Within DFT (r2SCAN), hexagonal Mg15Sc (P-6m2) is found to have a G of 23.0 GPa, a Young's modulus of elasticity of 58.1 GPa, a Poisson ratio of 0.26, a calculated density of 1.87 g cm⁻³, a modulus of hydrostatic compression of 41.0 GPa and an elastic anisotropy (universal index) of 0.38.
Within DFT (r2SCAN), monoclinic Ta3Te4 (C2/m) is found to have a G of 46.9 GPa, a Young's modulus of elasticity of 116 GPa, a Poisson ratio of 0.24, a calculated density of 10.3 g cm⁻³, a modulus of hydrostatic compression of 72.8 GPa and an elastic anisotropy (universal index) of 0.58.
Within DFT (r2SCAN), rhombohedral MgPd4Sc2Sn (R-3m) is found to have a G of 42.6 GPa, a Young's modulus of elasticity of 115 GPa, a Poisson ratio of 0.35, a calculated density of 7.97 g cm⁻³, a modulus of hydrostatic compression of 124 GPa and an elastic anisotropy (universal index) of 1.1.
Within DFT (r2SCAN), monoclinic Ag2Ba2Zn3 (C2/m) is found to have a G of 14.2 GPa, a Young's modulus of elasticity of 37.7 GPa, a Poisson ratio of 0.33, a calculated density of 5.96 g cm⁻³, a modulus of hydrostatic compression of 36.3 GPa and an elastic anisotropy (universal index) of 0.75.
Within DFT (r2SCAN), tetragonal Mn3PdPt12 (P4/mmm) is found to have a G of 86.2 GPa, a Young's modulus of elasticity of 230 GPa, a Poisson ratio of 0.33, a calculated density of 18.1 g cm⁻³, a modulus of hydrostatic compression of 232 GPa and an elastic anisotropy (universal index) of 0.40.
Within r²SCAN+rVV10, monoclinic PtSe7Ta2 (C2/m) is found to have a G of 24 GPa and a Young's modulus of elasticity of 59 GPa.
cubic barium iodide (Fm-3m) was studied in DFT (r2SCAN), where its G equals 8 GPa and its Young's modulus of elasticity equals 21 GPa.
Within DFT (r2SCAN), VCo5Al4 (P4/mmm) is found to have a G of 110 GPa, a Young's modulus of elasticity of 274 GPa, a Poisson ratio of 0.25, a calculated density of 6.51 g cm⁻³, a modulus of hydrostatic compression of 182 GPa and an elastic anisotropy (universal index) of 0.73.
rhombohedral ordered Ba0.5Ca0.5F (R-3m) was studied in DFT (r2SCAN), where its G equals 18.7 GPa, its Young's modulus of elasticity equals 48.7 GPa, its Poisson ratio equals 0.30, its calculated density equals 3.40 g cm⁻³, its modulus of hydrostatic compression equals 40.5 GPa and its elastic anisotropy (universal index) equals 0.92.
Within DFT (r2SCAN), tetragonal MgNb2Rh3 (P4/mmm) is found to have a G of 62.2 GPa, a Young's modulus of elasticity of 167 GPa, a Poisson ratio of 0.34, a calculated density of 9.30 g cm⁻³, a modulus of hydrostatic compression of 174 GPa and an elastic anisotropy (universal index) of 0.40.
SrGa4O7 (C2/c) was studied in DFT (r2SCAN), where its G equals 37 GPa and its Young's modulus of elasticity equals 100 GPa.
monoclinic HfNiPTa (P2_1/m) was studied in DFT (r2SCAN), where its G equals 114 GPa, its Young's modulus of elasticity equals 289 GPa, its Poisson ratio equals 0.27, its calculated density equals 12.3 g cm⁻³, its modulus of hydrostatic compression equals 209 GPa and its elastic anisotropy (universal index) equals 0.36.